First-principles data

r²SCAN gives U2TiO6 (P2/c) a crystallographic density Dx of 9.05 g/cm^3, an energy above the lowest-energy combination of other phases of 22 meV/atom and a cohesive energy Ec of 7.17 eV/atom. r2SCAN+U predicts that monoclinic MnP₂O₆ (No. 15) has a largest site-resolved magnetic moment of 4.21 μB, a μ0M of 0.00 T and a lowest energy among non-FM spin configurations, referenced to FM of -2 meV per magnetic atom. GGA-PBEsol predicts that monoclinic Zn₃PbSe₂Te₂ (No. 8) ((010) biaxial strain, ε = +2.4%) has a theoretical min. direct gap of 1.009 eV. GGA-PBEsol predicts that tetragonal LiBS₂ (No. 122) has a crystallographic density Dx of 2.35 g/cm^3. the Bethe-Salpeter equation (on r2SCAN's bands) gives orthorhombic InBeCsF₄ (No. 62) a lowest singlet exciton binding energy from the Bethe–Salpeter equation of 1.249 eV, a splitting between the lowest singlet and the lowest bright exciton of 45 meV, a splitting between the lowest singlet and the first non-dark singlet of 45 meV, a total oscillator strength of the lowest bright exciton of 4.16 per nm³, an oscillator strength f of the lowest-energy bright exciton, maximized over light polarization of 12.5 per nm³ and an energy of the lowest singlet exciton relative to the lowest triplet of 1358.7 meV. r²SCAN predicts that hexagonal SnHg₂Na₂Sb (No. 187) has a magnetization M of 0.00 μB per atom. r²SCAN gives rhombohedral ordered Na₀.₅Li₀.₅BiTe₂ (No. 166) an optical dielectric constant of 12.83, a frequency of the lowest-lying optic mode at the zone centre of 25 cm⁻¹, a frequency of the highest optical mode at the Γ point (LO–TO splitting included) of 248 cm⁻¹ and a mean infrared-active phonon frequency of 54 cm⁻¹. HSE predicts that SrMgSi (Pnma) has a theoretical minimum direct band gap of 0.39 eV.